{"compound": "monoclinic PtAu2Cl4", "space_group": "No. 12", "method": "r2SCAN+D4", "heat of formation [eV atom⁻¹]": -0.42}
{"compound": "orthorhombic TaPd2", "space_group": "No. 71", "method": "optB88-vdW", "density of electronic states g(E) within roughly 0.2 eV on either side of the Fermi level [states/eV per atom]": 0.598, "mean Fermi speed [10⁵ m/s]": 5.130}